{"compound": "KNa2NpCl6", "space_group": "R3", "method": "r2SCAN+rVV10", "magnetic moment [Bohr magnetons per atom]": 0.40}